formula  symmetry  system  method  surface EA (semi-local DFT) [eV]  VBM depth below vacuum (semi-local functional) [eV]
NiWO4  P2/c  (010) surface  r2SCAN+U+rVV10  3.80  6.92